GaInCdTe4 (space group I-4, No. 82) | at 0 K, r2SCAN+rVV10 | maximum clamped Pockels coefficient r^S 6.60 pm/V | clamped Pockels figure of merit n³r maximised over direction 170.3 pm/V | maximum clamped EO figure of merit n³r/ε_r (ε_r in the field direction) 14.66 pm/V
BeBaS2 (space group I-42d, No. 122) | at 0 K, r2SCAN | maximum clamped Pockels coefficient r^S 1.52 pm/V | clamped Pockels figure of merit n³r maximised over direction 18.8 pm/V | maximum clamped EO figure of merit n³r/ε_r (ε_r in the field direction) 1.41 pm/V
triclinic calcium arsenate fluoride apatite | at 0 K, the Pockels tensor | maximum clamped Pockels coefficient r^S 0.00 pm/V | constant-strain n³r normalised by the permittivity along the field for the most favourable direction 0.00 pm/V | max. n³r^S 0.00 pm/V
H3OPbI3 (space group R3c, No. 161) | at 0 K, r2SCAN | maximum clamped Pockels coefficient r^S 15.93 pm/V | max. n³r^S 160.1 pm/V | constant-strain n³r normalised by the permittivity along the field for the most favourable direction 7.32 pm/V
Cs2S2O3·H2O (space group C2/m) | at 0 K, the Pockels tensor | maximum clamped Pockels coefficient r^S 0.00 pm/V | maximum clamped EO figure of merit n³r/ε_r (ε_r in the field direction) 0.00 pm/V | clamped Pockels figure of merit n³r maximised over direction 0.0 pm/V
epsilon-VO(PO4) (space group Cc) | at 0 K, r2SCAN | maximum clamped Pockels coefficient r^S 10.64 pm/V | clamped Pockels figure of merit n³r maximised over direction 88.9 pm/V | maximum clamped EO figure of merit n³r/ε_r (ε_r in the field direction) 7.68 pm/V
AgCd(NO2)3 (space group R3) | at 0 K, r2SCAN | maximum clamped Pockels coefficient r^S 5.98 pm/V | max. n³r^S 19.5 pm/V | constant-strain n³r normalised by the permittivity along the field for the most favourable direction 5.92 pm/V
KLaSiS4 (space group P21) | at 0 K, r2SCAN+rVV10 | maximum clamped Pockels coefficient r^S 2.35 pm/V | clamped Pockels figure of merit n³r maximised over direction 24.0 pm/V | maximum clamped EO figure of merit n³r/ε_r (ε_r in the field direction) 1.51 pm/V
GaCsSbBr7 (space group Cm, No. 8) | at 0 K, r2SCAN | maximum clamped Pockels coefficient r^S 8.44 pm/V | max. n³r^S 44.6 pm/V | maximum clamped EO figure of merit n³r/ε_r (ε_r in the field direction) 6.38 pm/V
Al2Se3 (space group Cc) | at 0 K, r2SCAN+rVV10 | maximum clamped Pockels coefficient r^S 2.04 pm/V | max. n³r^S 26.6 pm/V | constant-strain n³r normalised by the permittivity along the field for the most favourable direction 2.61 pm/V
K4TeO5 (space group I4, No. 79) | at 0 K, r2SCAN | maximum clamped Pockels coefficient r^S 0.65 pm/V | maximum clamped EO figure of merit n³r/ε_r (ε_r in the field direction) 0.41 pm/V | clamped Pockels figure of merit n³r maximised over direction 2.8 pm/V
RbSeO2F (space group Pc, No. 7) | at 0 K, r2SCAN | maximum clamped Pockels coefficient r^S 16.00 pm/V | max. n³r^S 73.8 pm/V | constant-strain n³r normalised by the permittivity along the field for the most favourable direction 6.95 pm/V
PbCsClF2 (space group P4mm, No. 99) | at 0 K, PBEsol | maximum clamped Pockels coefficient r^S 17.49 pm/V | max. n³r^S 129.5 pm/V | maximum clamped EO figure of merit n³r/ε_r (ε_r in the field direction) 5.78 pm/V
barium imide (BaNH) (space group I4mm, No. 107) | at 0 K, r2SCAN | maximum clamped Pockels coefficient r^S 11.10 pm/V | clamped Pockels figure of merit n³r maximised over direction 103.9 pm/V | maximum clamped EO figure of merit n³r/ε_r (ε_r in the field direction) 6.76 pm/V
ordered Rb0.5Na0.5GeI3 (space group R3, No. 146) | at 0 K, r2SCAN | maximum clamped Pockels coefficient r^S 33.58 pm/V | max. n³r^S 321.9 pm/V | constant-strain n³r normalised by the permittivity along the field for the most favourable direction 35.09 pm/V
GaAsO3 (space group P6_3mc, No. 186) | at 0 K, r2SCAN | maximum clamped Pockels coefficient r^S 3.31 pm/V | clamped Pockels figure of merit n³r maximised over direction 24.1 pm/V | maximum clamped EO figure of merit n³r/ε_r (ε_r in the field direction) 2.24 pm/V
W3O12B2 (space group Cm, No. 8) | at 0 K, r2SCAN | maximum clamped Pockels coefficient r^S 22.71 pm/V | max. n³r^S 164.3 pm/V | constant-strain n³r normalised by the permittivity along the field for the most favourable direction 15.94 pm/V
BaGaH4F (space group R3) | at 0 K, r2SCAN | maximum clamped Pockels coefficient r^S 1.46 pm/V | clamped Pockels figure of merit n³r maximised over direction 8.5 pm/V | maximum clamped EO figure of merit n³r/ε_r (ε_r in the field direction) 0.92 pm/V
MgZnSi2As4 (space group I-4) | at 0 K, r2SCAN | maximum clamped Pockels coefficient r^S 3.14 pm/V | clamped Pockels figure of merit n³r maximised over direction 98.0 pm/V | maximum clamped EO figure of merit n³r/ε_r (ε_r in the field direction) 8.26 pm/V
TlTeO2F (space group Cm, No. 8) | at 0 K, LDA | maximum clamped Pockels coefficient r^S 12.55 pm/V | max. n³r^S 157.0 pm/V | maximum clamped EO figure of merit n³r/ε_r (ε_r in the field direction) 10.00 pm/V
Ta2Na2O5F2 (space group P2_1, No. 4) | at 0 K, r2SCAN | maximum clamped Pockels coefficient r^S 16.39 pm/V | maximum clamped EO figure of merit n³r/ε_r (ε_r in the field direction) 2.75 pm/V | clamped Pockels figure of merit n³r maximised over direction 117.4 pm/V
BABF (BaAl(BO3)F2) (space group P-62c, No. 190) | at 0 K, r2SCAN | maximum clamped Pockels coefficient r^S 1.18 pm/V | clamped Pockels figure of merit n³r maximised over direction 5.3 pm/V | maximum clamped EO figure of merit n³r/ε_r (ε_r in the field direction) 0.60 pm/V
K3SbSeS3 (space group R3c, No. 161) | at 0 K, r2SCAN+rVV10 | maximum clamped Pockels coefficient r^S 7.35 pm/V | max. n³r^S 60.9 pm/V | constant-strain n³r normalised by the permittivity along the field for the most favourable direction 7.31 pm/V
AlCs2H5 (space group I4mm, No. 107) | at 0 K, r2SCAN | maximum clamped Pockels coefficient r^S 5.38 pm/V | max. n³r^S 28.1 pm/V | constant-strain n³r normalised by the permittivity along the field for the most favourable direction 3.72 pm/V
rhombohedral AlBiO3 | at 0 K, r2SCAN | maximum clamped Pockels coefficient r^S 21.15 pm/V | clamped Pockels figure of merit n³r maximised over direction 265.6 pm/V | maximum clamped EO figure of merit n³r/ε_r (ε_r in the field direction) 6.42 pm/V
SnNa4Se4 (space group P-42_1c, No. 114) | at 0 K, r2SCAN+rVV10 | maximum clamped Pockels coefficient r^S 2.72 pm/V | max. n³r^S 25.5 pm/V | constant-strain n³r normalised by the permittivity along the field for the most favourable direction 3.06 pm/V